Simulation summary

[hybrid DFT (HSE06)] TaNbPd2 [P4/mmm]: unit cell volume = 63.83 Å³, number of formula units Z = 1